DFT results

tetragonal AlReSi in P4/nmm by HSE06 -> calculated smallest valence-to-conduction band separation at the same k-point 1.65 eV
TlScGa2O6 in Cm by HSE06 -> calculated smallest valence-to-conduction band separation at the same k-point 3.08 eV, D_calc 6.44 g/cm³, energy relative to competing phases 21 meV per atom
hexagonal As₂BaCe in P6₃/mmc by HSE06 -> calculated smallest valence-to-conduction band separation at the same k-point 1.21 eV
rhombohedral NaSe₂Tl in R3̄m by HSE06 -> calculated smallest valence-to-conduction band separation at the same k-point 0.97 eV